Calculated properties

HgZn<sub>5</sub>Se<sub>3</sub>Te<sub>3</sub> in P3m1, No. 156 / SevenNet-l3i5 (machine-learned potential) / bulk elastic modulus 46 GPa